{"formula": "Al2O6SnZn", "sg": "R3, rhombohedral", "xc": "MACE-MPA-0 (machine-learned potential)", "volume of the unit cell (hexagonal axes, 30 atoms) [Å³]": 303.8, "volume per atom [Å³]": 10.13}
{"formula": "ReS5Se3Ti3", "sg": "P3m1, trigonal", "xc": "optB88-vdW", "cell volume [Å³]": 242.7, "number of formula units Z": 1}